First-principles data

Compound & Space group & Theory & Result \\
\hline
rhombohedral CaHgCl$_{2}$ & R-3m, no. 166 & r2SCAN+SOC & cell volume V (hexagonal axes) 394.0 Å³; number of atoms in the cell 12 \\
orthorhombic Ga$_{2}$TeS & Fmmm, no. 69 & DFT (r2SCAN) & cell volume V 817.0 Å³; number of formula units Z 8 \\
orthorhombic Sc$_{4}$Te$_{3}$Se & Cmmm, no. 65 & DFT (r2SCAN) & cell volume V 387.8 Å³; number of formula units Z 2 \\
orthorhombic RbMn$_{2}$F$_{6}$ & Imma, no. 74 & PBE+U & cell volume V 614.2 Å³; number of atoms in the cell 36; volume per atom 17.06 Å³ \\